First-principles data

Calculations on Ni17Sr2 (R-3m) with r2SCAN with spin–orbit coupling yield a spin magnetisation of 0.49 T.